Simulation summary

r²SCAN predicts that diamond cubic Si [Fd-3m] has a mean Bader charge (Si) of 0.00 e.

r²SCAN gives Lu2CaO4 [#62] a shear modulus of 75 GPa and a Young's modulus of 187.1 GPa.